Simulation summary

Zn4SeTe3 (space group P-4m2); PET-OMAD-S (machine-learned potential); formation energy -0.5 eV per atom